Computed values

rev-vdW-DF2 gives monoclinic Bi₈Te₃SeS₂ [Pm, #6] an energy of mixing ΔE_mix (reference states: Bi₄Se₂S and Bi₄Te₂S, both in space group R3̄m) of 1.947 meV per atom.